Calculated properties

Ba2MgAg4Sn3 in P-4m2, #115 was studied in DFT-r2SCAN, where its L* (CIELAB colour) equals 76, its colour parameter a* equals 3, its b* value equals 8 and its CIELAB chroma C* equals 8.

Ba2LuCmO6 in Fm-3m, #225 was studied in DFT-r2SCAN, where its L* (CIELAB colour) equals 34, its colour parameter a* equals -2, its b* value equals 2 and its CIELAB chroma C* equals 3.

Within DFT-r2SCAN, Pd6AgGe in P4/mmm, #123 is found to have a L* (CIELAB colour) of 82, a colour parameter a* of 2, a b* value of 3 and a CIELAB chroma C* of 3.

Within DFT-r2SCAN, Sr2CuGe2 in C2/m is found to have a L* (CIELAB colour) of 71, a colour parameter a* of -3, a b* value of 3 and a CIELAB chroma C* of 4.

Zr10WSb5 in I422, #97 was studied in DFT-r2SCAN, where its L* (CIELAB colour) equals 76, its colour parameter a* equals 1, its b* value equals 4 and its CIELAB chroma C* equals 4.

MgPd15In4 in P4/mmm, #123 was studied in DFT-r2SCAN, where its L* (CIELAB colour) equals 85, its colour parameter a* equals -3, its b* value equals 5 and its CIELAB chroma C* equals 6.

NbFeB4 in P6/mmm, #191 was studied in DFT-r2SCAN, where its L* (CIELAB colour) equals 80, its colour parameter a* equals -1, its b* value equals 2 and its CIELAB chroma C* equals 2.

ScNi2P2 in P4/nmm, #129 was studied in DFT-r2SCAN, where its L* (CIELAB colour) equals 80, its colour parameter a* equals -3, its b* value equals 2 and its CIELAB chroma C* equals 4.